First-principles data

1. CsAu3Te2 in #164: r2SCAN electronic permittivity 5.87, lowest optical vibration 19 cm⁻¹, highest vibration at Γ, with the longitudinal shift 198 cm⁻¹, frequency of Cs with the other atoms held 40 cm⁻¹
2. YCuOS in #25, +0.8% (001) biaxial strain: r2SCAN volume 17.2 Å³/atom